Q: What does r2SCAN give for CsSrAsO<sub>3</sub> in P2<sub>1</sub>3?
A: The ΔH<sub>f</sub> is -2.17 eV atom⁻¹.

Q: What does N12 give for CoCu<sub>3</sub>Al<sub>4</sub> in P4/mmm (remark: doubtful: it includes the strain energy of another functional's geometry)?
A: The ΔH<sub>f</sub> is -0.30 eV atom⁻¹.